DFT results

PBE+U gives Ge1 O4 Zr1 (I-4m2) a unit-cell volume (Z = 2) of 157.1 Å³.

SevenNet-0 (machine-learned potential) gives O4 Pt1 Ru1 (Cmmm) a unit-cell volume (12 atoms) of 133.0 Å³.